Simulation summary

formula; symmetry; functional; result
AgInOCl2; Cmcm; r²SCAN+rVV10; unit cell volume (Z = 8) 800.8 Å³
Zn2Si; P-3m1; rSCAN; "unit cell volume (Z = 1) 43.34 Å³; volume per atom 14.45 Å³"
Ca2CoIr3; R-3m; r²SCAN; "unit cell volume (hexagonal axes) 309.2 Å³; number of atoms in the cell 18; volume per atom 17.18 Å³"
åkermanite (dicalcium magnesium disilicate); -; vdW-DF3-opt2; unit cell volume (24 atoms) 305.5 Å³